Calculated properties

Within DFT (r2SCAN), Cd2PdLi (No. 225) is found to have a total magnetic moment of 0.00 μB per formula unit.